Computed values

r2SCAN predicts that AlSe3Y [P21/c] has a unit cell volume of 1108 Å³ and a number of formula units Z of 8.